r²SCAN predicts that Mo8Ru (I4/mmm) has a unit cell volume of 277.9 Å³, a number of formula units Z of 2 and a volume per atom of 15.44 Å³.
r²SCAN gives Ni8GaGe2 (Immm) a unit cell volume of 254.5 Å³, a number of atoms in the cell of 22 and a volume per atom of 11.57 Å³.